DFT results

compound	space group	case	method	result	expt.
In2CrF8	C2/m	-	HSE06 hybrid DFT	computed smallest direct gap 2.00 eV	-
film of cubic La(100) on YZn(110), coincidence cell 2	-	-	r2SCAN+rVV10	ideal work of separation (W_sep) 1.71 J m⁻²; shortest nearest-neighbor distance across the interface 3.02 Å; work function difference (La minus YZn) -0.896 eV	-
Ho3PON4 (1 0 1) surface	I4/mcm, no. 140	terminated by a half-occupied layer of ON2, with Ho, N, HoP, N, Ho, ON2 and Ho beneath	r2SCAN meta-GGA	surface energy per unit area 1.63 J m⁻²	-
CsLaTe4	P4/nbm, no. 125	-	r2SCAN+rVV10	⟨V_Bader⟩(Cs) 41.0 Å³; ⟨V_Bader⟩(La) 23.0 Å³; ⟨V_Bader⟩(Te) 41.9 Å³	-
gallium phosphide	-	-	r2SCANh	bulk modulus 90 GPa	bulk modulus 88.8 GPa
K2NiCl5	I4mm, no. 107	-	PBEsol+SOC	magnetization M 0.12 Bohr magnetons per atom	-
ordered Ba0.8Sr0.2O	I4/m, no. 87	-	Meep, on r2SCAN with the gap of HSE06	WGP extinction ratio at 193 nm 12.5 dB; TM transmittance of the wire-grid polarizer at 193 nm 49 %	-
Am3Si4	Immm	-	r2SCAN meta-GGA	CIELAB lightness 72; a* 1; b* value 2; CIE 1976 a,b chroma 2	-